We ran DFT (PBE) on Y2Fe14Ga3C2 (space group C2/m) and found that its unit-cell volume is 535.5 Å³ and its number of atoms in the cell is 42. When trigonal Pa3TeI7 (space group P3m1, trigonal) is calculated with r²SCAN+rVV10, the unit-cell volume (Z = 1) is 432.2 Å³. When YNiCuZn (space group R3m) is calculated with DFT (PBEsol), the unit-cell volume (hexagonal axes, Z = 3) is 197.4 Å³. We ran vdW-DF-cx on Zn9Al2Ga (space group P-1) (remark: doubtful: it relaxed to a cell whose proportions differ from the given one's by over 8%) and found that its unit-cell volume (12 atoms) is 176.9 Å³ and its volume per atom is 14.74 Å³. When Be4SeS3 (space group P-43m) is calculated with revPBE+D3(BJ), the unit-cell volume is 115.2 Å³ and the number of atoms in the cell is 8. When face-centered cubic Au is calculated with DFT (PBE), the unit-cell volume is 72.78 Å³ and the number of atoms in the cell is 4. We ran DFT (PBEsol) on tausonite (SrTiO3) and found that its unit-cell volume is 58.91 Å³, its number of formula units Z is 1 and its volume per atom is 11.78 Å³. We ran r²SCAN+rVV10 on LiTl3Ga2I6 (space group C2/m) and found that its unit-cell volume is 877.9 Å³, its number of atoms in the cell is 24 and its volume per atom is 36.58 Å³. When orthorhombic AlB4N3P2 (space group Imm2, orthorhombic) is calculated with GFN1-xTB (tight binding), the unit-cell volume (Z = 2) is 191.5 Å³. When Bi2Sb4O8Te (space group P-1) is calculated with BEEF-vdW, the unit-cell volume is 342.4 Å³, the number of atoms in the cell is 15 and the volume per atom is 22.83 Å³. We ran r²SCAN+rVV10 on monoclinic RhAuBi6 (space group C2/m, monoclinic) and found that its unit-cell volume is 963.8 Å³, its number of formula units Z is 4 and its volume per atom is 30.12 Å³. We ran r2SCAN meta-GGA on simple cubic Bi and found that its unit-cell volume (1 atom) is 34.52 Å³ and its volume per atom is 34.52 Å³.